Simulation summary

compound	symmetry	functional	result
NbW9 intermetallic	P-1, triclinic	r²SCAN	magnetic moment per formula unit 0.00 μB
Ba2Sr4Au3Bi3 intermetallic	I4/mmm, tetragonal	r²SCAN+rVV10	magnetic moment per formula unit 0.00 μB
Gd2Sb (gadolinium antimonide)	I4/mmm, tetragonal	r²SCAN+rVV10	magnetic moment per formula unit 16.05 μB
RuCo3Si4 (ruthenium cobalt silicide)	R3, rhombohedral	LDA	net magnetic moment 0.00 μB per formula unit